First-principles data

| compound | symmetry | theory | remark | unit cell volume [Å³] | number of atoms in the cell |
|---|---|---|---|---|---|
| Ir₂ZrSc | P4/mmm, no. 123 | MACE-MPA-0 (machine-learned potential) | doubtful: it relaxed to a cell whose proportions differ from the given one's by over 8% | 70.13 | 4 |